Calculated properties

wurtzite-stannite ZnAg$_2$SiS$_4$
functional: GGA-PBEsol
unit-cell volume (16 atoms): 322.2 Å³

orthorhombic CuIrTi$_6$ (Pmna, #53)
functional: r²SCAN
unit cell volume: 249.4 Å³
number of formula units Z: 2
volume per atom: 15.59 Å³